Simulation summary

TiNbSe4 [P2/m, No. 10] / r²SCAN+rVV10 / states at the Fermi level per eV per atom of its element (Ti 3d): 0.74 / states at the Fermi level per eV per atom of its element (Nb 4d): 1.04 / states at the Fermi level per eV per atom of its element (Se 4p): 0.16
Ca2Mg3Au4 [P21/c] / DFT (r2SCAN) / states at the Fermi level per eV per atom of its element (Ca 3d): 0.40 / states at the Fermi level per eV per atom of its element (Au 5d): 0.040
Y6CuS5 [C2/m, No. 12] / DFT (r2SCAN) / states at the Fermi level per eV per atom of its element (Y 4d): 0.53 / states at the Fermi level per eV per atom of its element (Cu 3d): 0.061 / states at the Fermi level per eV per atom of its element (S 3p): 0.069
HoGa6 [P4/nbm, No. 125] / DFT (r2SCAN) / states at the Fermi level per eV per atom of its element (Ho 5d): 0.24 / states at the Fermi level per eV per atom of its element (Ga 4s): 0.029 / states at the Fermi level per eV per atom of its element (Ga 4p): 0.10
Ni8Ir2Ga [C2/m, No. 12] / DFT (r2SCAN) / states at the Fermi level per eV per atom of its element (Ni 3d): 1.05 / states at the Fermi level per eV per atom of its element (Ir 5d): 1.02 / states at the Fermi level per eV per atom of its element (Ga 4s): 0.050 / states at the Fermi level per eV per atom of its element (Ga 4p): 0.17
Sb3Te2S8 [C2/m, No. 12] / r²SCAN+rVV10 / states at the Fermi level per eV per atom of its element (Sb 5s): 0.010 / states at the Fermi level per eV per atom of its element (Sb 5p): 0.14 / states at the Fermi level per eV per atom of its element (Te 5s): 0.007 / states at the Fermi level per eV per atom of its element (Te 5p): 0.35 / states at the Fermi level per eV per atom of its element (S 3p): 0.091
CaYPt4Si4 [P4mm, No. 99] / DFT (r2SCAN) / states at the Fermi level per eV per atom of its element (Ca 3d): 0.39 / states at the Fermi level per eV per atom of its element (Y 4d): 0.55 / states at the Fermi level per eV per atom of its element (Pt 5d): 0.31 / states at the Fermi level per eV per atom of its element (Si 3p): 0.36
Sr3IrSb3 [C2/m, No. 12] / r²SCAN+rVV10 / states at the Fermi level per eV per atom of its element (Sr 4d): 0.28 / states at the Fermi level per eV per atom of its element (Ir 5d): 0.79 / states at the Fermi level per eV per atom of its element (Sb 5s): 0.021 / states at the Fermi level per eV per atom of its element (Sb 5p): 0.42
Sc2Pd5Sn [Pbam, No. 55] / DFT (r2SCAN) / states at the Fermi level per eV per atom of its element (Sc 3d): 0.58 / states at the Fermi level per eV per atom of its element (Pd 4d): 0.29 / states at the Fermi level per eV per atom of its element (Sn 5s): 0.12 / states at the Fermi level per eV per atom of its element (Sn 5p): 0.54
Ta6W5Rh [Immm, No. 71] / DFT (r2SCAN) / states at the Fermi level per eV per atom of its element (Ta 5d): 0.28 / states at the Fermi level per eV per atom of its element (W 5d): 0.48 / states at the Fermi level per eV per atom of its element (Rh 4d): 0.30
La3NiRh6Pt2 [R-3m] / DFT (r2SCAN) / states at the Fermi level per eV per atom of its element (La 5d): 0.19 / states at the Fermi level per eV per atom of its element (La 4f): 0.043 / states at the Fermi level per eV per atom of its element (Ni 3d): 0.57 / states at the Fermi level per eV per atom of its element (Rh 4d): 0.63 / states at the Fermi level per eV per atom of its element (Pt 5d): 0.35
Sc2Mg2AuHgZn2 [P-4m2, No. 115] / DFT (r2SCAN) / states at the Fermi level per eV per atom of its element (Sc 3d): 0.59 / states at the Fermi level per eV per atom of its element (Au 5d): 0.052 / states at the Fermi level per eV per atom of its element (Hg 5d): 0.016 / states at the Fermi level per eV per atom of its element (Zn 3d): 0.006
FeAu [P4/mmm] / DFT (r2SCAN) / states at the Fermi level per eV per atom of its element (Fe 3d): 0.61 / states at the Fermi level per eV per atom of its element (Au 5d): 0.14
CuAgZn2 [I-4m2, No. 119] / DFT (r2SCAN) / states at the Fermi level per eV per atom of its element (Cu 3d): 0.057 / states at the Fermi level per eV per atom of its element (Ag 4d): 0.031 / states at the Fermi level per eV per atom of its element (Zn 3d): 0.005
Mg6PtAu2 [Immm, No. 71] / DFT (r2SCAN) / states at the Fermi level per eV per atom of its element (Pt 5d): 0.13 / states at the Fermi level per eV per atom of its element (Au 5d): 0.034
Co8Al [I4/mmm, No. 139] / DFT (r2SCAN) / states at the Fermi level per eV per atom of its element (Co 3d): 0.53 / states at the Fermi level per eV per atom of its element (Al 3p): 0.23
ScPd3Zn2 [Cmmm] / DFT (r2SCAN) / states at the Fermi level per eV per atom of its element (Sc 3d): 0.34 / states at the Fermi level per eV per atom of its element (Pd 4d): 0.094 / states at the Fermi level per eV per atom of its element (Zn 3d): 0.006
MoFe4Pt5 [P4/mmm, No. 123] / DFT (r2SCAN) / states at the Fermi level per eV per atom of its element (Mo 4d): 0.84 / states at the Fermi level per eV per atom of its element (Fe 3d): 0.72 / states at the Fermi level per eV per atom of its element (Pt 5d): 0.24
Mg3Ga2Sn [P4/mmm, No. 123] / DFT (r2SCAN) / states at the Fermi level per eV per atom of its element (Ga 4s): 0.099 / states at the Fermi level per eV per atom of its element (Ga 4p): 0.45 / states at the Fermi level per eV per atom of its element (Sn 5s): 0.075 / states at the Fermi level per eV per atom of its element (Sn 5p): 0.38
CaRu2GaP [I4mm, No. 107] / DFT (r2SCAN) / states at the Fermi level per eV per atom of its element (Ca 3d): 0.21 / states at the Fermi level per eV per atom of its element (Ru 4d): 0.48 / states at the Fermi level per eV per atom of its element (Ga 4s): 0.050 / states at the Fermi level per eV per atom of its element (Ga 4p): 0.20 / states at the Fermi level per eV per atom of its element (P 3p): 0.16
Li7Cu6O12 [P-1, No. 2] / DFT (r2SCAN) / states at the Fermi level per eV per atom of its element (Cu 3d): 0.29 / states at the Fermi level per eV per atom of its element (O 2p): 0.18
Sr2RhPdAl6 [R-3m, No. 166] / DFT (r2SCAN) / states at the Fermi level per eV per atom of its element (Sr 4d): 0.36 / states at the Fermi level per eV per atom of its element (Rh 4d): 0.43 / states at the Fermi level per eV per atom of its element (Pd 4d): 0.093 / states at the Fermi level per eV per atom of its element (Al 3p): 0.37
Ta2WFe [P4/mmm, No. 123] / DFT (r2SCAN) / states at the Fermi level per eV per atom of its element (Ta 5d): 0.48 / states at the Fermi level per eV per atom of its element (W 5d): 0.55 / states at the Fermi level per eV per atom of its element (Fe 3d): 0.56
Pd2Au3In [Fddd, No. 70] / DFT (r2SCAN) / states at the Fermi level per eV per atom of its element (Pd 4d): 0.24 / states at the Fermi level per eV per atom of its element (Au 5d): 0.094 / states at the Fermi level per eV per atom of its element (In 5s): 0.10 / states at the Fermi level per eV per atom of its element (In 5p): 0.38
Ba6PtAg2 [P21/c] / DFT (r2SCAN) / states at the Fermi level per eV per atom of its element (Ba 5d): 0.83 / states at the Fermi level per eV per atom of its element (Pt 5d): 0.063 / states at the Fermi level per eV per atom of its element (Ag 4d): 0.018
ordered Hf0.5Ti1.5C [P-3m1, No. 164] / DFT (r2SCAN) / states at the Fermi level per eV per atom of its element (Hf 5d): 0.69 / states at the Fermi level per eV per atom of its element (Ti 3d): 0.85 / states at the Fermi level per eV per atom of its element (C 2p): 0.097
Mg3CuGa12 [P4/mmm, No. 123] / DFT (r2SCAN) / states at the Fermi level per eV per atom of its element (Cu 3d): 0.12 / states at the Fermi level per eV per atom of its element (Ga 4s): 0.13 / states at the Fermi level per eV per atom of its element (Ga 4p): 0.28
La2Co2Zn [C2/c] / DFT (r2SCAN) / states at the Fermi level per eV per atom of its element (La 5d): 0.53 / states at the Fermi level per eV per atom of its element (La 4f): 0.061 / states at the Fermi level per eV per atom of its element (Co 3d): 0.57 / states at the Fermi level per eV per atom of its element (Zn 3d): 0.008
VFeAs2 [Pmn21, No. 31] / DFT (r2SCAN) / states at the Fermi level per eV per atom of its element (V 3d): 0.28 / states at the Fermi level per eV per atom of its element (Fe 3d): 0.52 / states at the Fermi level per eV per atom of its element (As 4s): 0.008 / states at the Fermi level per eV per atom of its element (As 4p): 0.067
SmRu4B4 [I41/acd, No. 142] / DFT (r2SCAN) / states at the Fermi level per eV per atom of its element (Sm 5d): 0.50 / states at the Fermi level per eV per atom of its element (Ru 4d): 1.26 / states at the Fermi level per eV per atom of its element (B 2p): 0.22
Sr2AgAuSb2 [P-6m2, No. 187] / r²SCAN+rVV10 / states at the Fermi level per eV per atom of its element (Sr 4d): 0.005 / states at the Fermi level per eV per atom of its element (Ag 4d): 0.004 / states at the Fermi level per eV per atom of its element (Au 5d): 0.007 / states at the Fermi level per eV per atom of its element (Sb 5s): 0.001 / states at the Fermi level per eV per atom of its element (Sb 5p): 0.026
MnPdCu14 [Amm2] / DFT (r2SCAN) / states at the Fermi level per eV per atom of its element (Mn 3d): 0.27 / states at the Fermi level per eV per atom of its element (Pd 4d): 0.15 / states at the Fermi level per eV per atom of its element (Cu 3d): 0.089